La2PtZnN (P4/mmm) by GGA-PBEsol => average volume per atom 20.0 Å³ per atom
Y$_3$Ag$_3$HfTe$_8$ (R$\bar{3}$m) by r²SCAN+rVV10 => average volume per atom 30.1 Å³ per atom
ZnAl2Se3Te (P1), neutral Al vacancy (site 2 of 2), 35-atom cell, from the pure elements by HSE => ΔE$_f$ 4.72 eV
GaCl2F (Pnna) by r²SCAN+rVV10 => electron effective mass for density of states calculations 0.57 m_0, conduction-band effective DOS at 300 K 1.1e+19 per cm³, E$_{CB2}$ − E$_{CB1}$ 0.31 eV, hole effective mass m$_p$* 2.9 m_0, hole density-of-states effective mass 12 m_0, valence band effective density of states N$_v$ at 300 K 9.9e+20 per cm³
ZnLa$_2$ (Cmcm) by r²SCAN => average volume per atom 30.3 Å³ per atom
BiCrSbO6 (P42nm), at 300 K by r²SCAN+U => lattice thermal conductivity κ$_L$ 8.7 W m-1 K-1, lattice thermal conductivity without isotope scattering 8.7 W m-1 K-1, lattice thermal conductivity at a grain size of 100 nm 5.2 W m-1 K-1, phononic thermal diffusivity 3.3 mm²/s, volumetric heat capacity at constant volume 2.63 MJ/(m³ K), heat-capacity-weighted anharmonic phonon linewidth as a percentage of frequency 1.4
C$_4$H$_{12}$CuN$_2$O$_4$ (P2$_1$/c) by r²SCAN+rVV10 => μ_0M_s 0.063 T
Sc6Si2PSe3 (C2/m) by r²SCAN => electronic DOS at the Fermi energy 0.21 per eV per atom
InAs$_{1-x}$P$_x$ (x = 0.625)/InAs heterostructure, strained to GaSb (001) by HSE06 with spin–orbit coupling => CBM of InAs relative to InAs$_{0.375}$P$_{0.625}$ -0.290 eV, VBM of InAs$_{0.375}$P$_{0.625}$ relative to InAs -0.132 eV, theoretical E$_g$(InAs$_{0.375}$P$_{0.625}$) 0.684 eV, theoretical E$_g$(InAs) 0.263 eV
Ru2Al3 (I4/mmm), -1% uniaxial strain along [100] by PBEsol+DMFT => maximum dynamically screened moment of a d shell in the paramagnetic state 0.061 μ_B, instantaneous d-shell moment (maximum over sites) 1.361 μ_B, ratio of the quasiparticle effective mass to the band mass 1.079
amorphous Hf76Ti13Al11 oxide by r²SCAN+rVV10 (remark: a learned potential made the glass) => ρ 8.30 g/cc
HfAu$_6$In (C2/m) by r²SCAN => theoretical energy gap 0.00 eV
RhOsO$_4$ (Cmmm) by HSE => theoretical min. direct gap 1.49 eV
RuP2O7 (P-1) by r²SCAN => stiffness matrix element C$_{45}$ -31.3 GPa, stiffness matrix element C$_{46}$ -8.1 GPa, stiffness matrix element C$_{56}$ 9.8 GPa
Tb2RhSi3 (P63/mmc) by r²SCAN => average Bader charge of Tb 1.61 e, average Bader charge of Rh -1.43 e, average Bader charge of Si -0.60 e
h-boron nitride, interstitial H (H$_{i}$) by HSE => (+/−) thermodynamic transition level above the valence band edge 3.05 eV, (+/−) thermodynamic transition level below the conduction band edge 2.50 eV
ScMg2Au2Zn2 (R-3m) by r²SCAN => wavelength of the reflectance dip 430 nm, R$_{min}$ at the reflectivity dip 43 %
alunite (KAl$_3$(SO$_4$)$_2$(OH)$_6$) by r²SCAN => nearest-neighbour H–O distance 0.97 Å, nearest-neighbour S–O distance 1.46 Å, nearest-neighbour Al–O distance 1.88 Å, nearest-neighbour K–O distance 2.83 Å
SrV$_4$O$_9$ (P4/n) by r²SCAN+U => incompressibility 55 GPa
Sr3FeTiO7 (I4mm) by r²SCAN+U => heat of formation -2.90 eV/atom
1L-SnS$_2$/1L-HfNI by r²SCAN+rVV10 with HSE06 band edges (remark: this method failed a lab check: barrier for holes) => VBM of HfNI relative to SnS$_2$ 2.154 eV
Ti$_4$Co$_7$Ge$_6$ (Im$\bar{3}$m) by GGA-PBEsol => length of lattice vector a 7.560 Å
Rh5B2 (C2/c) by r²SCAN => Im ε$_{inter}$ at ħω = 0.5 eV 183, Im ε$_{inter}$ at ħω = 0.75 eV 105, Im ε$_{inter}$ at ħω = 1 eV 67, Im ε$_{inter}$ at ħω = 1.25 eV 45, Im ε$_{inter}$ at ħω = 1.5 eV 34, Im ε$_{inter}$ at ħω = 2 eV 22
BaCaTi2O6 (Amm2) by r²SCAN with spin–orbit coupling => spin-orbit-induced spin splitting in the valence band 0.00 meV, CB spin splitting 0.00 meV
CsMnIn$_2$Br$_5$ (I4/mcm) by r²SCAN+U+rVV10 shifted to the HSE06 gap => refractive index in the long-wavelength limit 2.10, high-frequency dielectric constant ε$_∞$ 4.42, index of refraction n for 589 nm light 2.22, long-wavelength birefringence 0.045, refractive-index anisotropy at 589 nm 0.068, Abbe's number 12
disilicon dinitride oxide (Si$_2$N$_2$O) (Cmc2$_1$), H–C complex (H$_{i}$–C$_{N}$) by r²SCAN (remark: C_N–H_i(-2) is lower with its parts further apart) => metastable (−/2−) thermodynamic transition level above the valence band edge 3.38 eV
rock-salt SnTe (Fm-3m), -2.4% uniaxial strain along [001] by r²SCAN => theoretical energy gap 0.00 eV [experiment: unstrained SnTe (Fm-3m): band gap = 0.3 eV (0 K)]
NiPt$_2$F$_8$ (C2/m) by r²SCAN+U => rate of change of the band gap with pressure 2.0 meV/GPa, theoretical V(dE_g/dV) -0.11 eV, theoretical hydrostatic deformation potential of the lowest direct gap (dE/d ln V) -0.68 eV, normalized volume derivative of the magnetic moment, (V/M)(dM/dV) 0.19, inverse volume compressibility 56.6 GPa
melt-quenched amorphous HfO$_2$-Y$_2$O$_3$-SiO$_2$ (molar ratio 78.5:10.5:11) by r²SCAN+rVV10 (remark: a learned potential made the glass) => κ$_{min}$ (Cahill-Pohl, 300 K) 0.92 W m-1 K-1, Cahill minimum lattice thermal conductivity κ$_{min}$ at high temperature 1.0 W m-1 K-1, longitudinal speed of sound 4.76 km/s, transverse acoustic velocity 2.56 km/s
K$_4$BeAs$_2$ (R$\bar{3}$m) by HSE => heat of formation -0.47 eV/atom
Ba$_2$As$_2$S$_5$ (Pca2$_1$) by r²SCAN+rVV10 => m*$_h$,a 0.64 m_0, hole eff. mass (b direction) 1.9 m_0, c-axis hole effective mass 2.0 m_0
Ti$_2$V$_2$Co (I4/mmm) by r²SCAN => Ti 3d orbital occupancy per atom 3.0, occupied Ti 3d band centre relative to E$_F$ -1.69 eV, V 3d orbital occupancy per atom 4.0, occupied V 3d band centre relative to E$_F$ -1.27 eV, Co 3d orbital occupancy per atom 7.8, occupied Co 3d band centre relative to E$_F$ -2.35 eV